Simulation summary

wurtzite GeC (P63mc), temperature: 300 by r2SCAN → lattice thermal conductivity along c at 300 K by the Boltzmann equation in r2SCAN 230.22 W/(m K)
γ-CuBe by r2SCAN → mean Bader charge (Cu) -1.43 e, mean Bader charge (Be) 1.43 e
γ-Y2Si2O7 (P21/c), holes by HSE06 + SOC → Seebeck coefficient at 900 K (doping 1e+18 per cm³) 826 μV/K, Seebeck coefficient at 900 K (doping 1e+19 per cm³) 628 μV/K, Seebeck coefficient at 900 K (doping 1e+20 per cm³) 430 μV/K, Seebeck coefficient at 900 K (doping 1e+21 per cm³) 236 μV/K
ZnBe2V2O8 (P-3) by HSE06 → calculated band gap 4.8 eV